Calculated properties

We ran HSE06+D3 on IrMo17S36 (#8) and found that its mass density is 5.48 g/cm^3 and its formation energy with respect to competing phases is 68 meV per atom.